MgFeV(P2O7)2 (P1)
functional: r²SCAN+U
elastic modulus c45: 6.8 GPa
elastic modulus c46: 11.2 GPa
elastic modulus c56: 11.9 GPa

Sc4Bi3Se (Cmmm)
functional: r²SCAN+rVV10
elastic modulus c44: 30.6 GPa
elastic modulus c55: 67.7 GPa
elastic modulus c66: 29.7 GPa